DFT results

CsAlTe2 (I4/mcm)
functional: PET-OMAD-S (machine-learned potential)
cell volume V: 568.9 Å³
number of formula units Z: 4

TbIr4B4 (P4_2/n)
functional: DFT-r2SCAN
unit cell volume (Z = 2): 229.0 Å³

ErBiW2O9 (Pnma)
functional: DFT-PBE
unit-cell volume: 729.6 Å³
number of formula units Z: 4

CaIr6Si4 (P-6m2)
functional: DFT-r2SCAN
unit cell volume (Z = 1): 161.3 Å³

cotunnite (PbCl2) (Pnma)
functional: PET-OMATPES (a learned potential that was trained on r²SCAN), at its own relaxed structure and not DFT's
cell volume (12 atoms): 320.5 Å³

Sc2CuGaO5 (P3m1)
functional: rev-vdW-DF2
cell volume: 106.6 Å³
number of formula units Z: 1

SnSi2C2 (R3m)
functional: r²SCAN+rVV10
unit-cell volume (hexagonal axes, Z = 6): 434.4 Å³

Sc2ZrGaO (P4/mmm)
functional: DFT-PBEsol
cell volume: 80.93 Å³
number of atoms in the cell: 5
volume per atom: 16.19 Å³

In4PSb3 (Amm2)
functional: SevenNet-l3i5 (machine-learned potential)
cell volume V: 544.2 Å³
number of atoms in the cell: 16
volume per atom: 34.01 Å³

hexagonal GeSb4Te7 (P-3m1)
functional: rev-vdW-DF2
cell volume V: 379.8 Å³
number of formula units Z: 1

rutile SnO2 (P4_2/mnm)
functional: RPBE
cell volume: 77.52 Å³
number of formula units Z: 2

MoWAl (I4mm)
functional: DFT-PBEsol
unit cell volume (6 atoms): 91.85 Å³
volume per atom: 15.31 Å³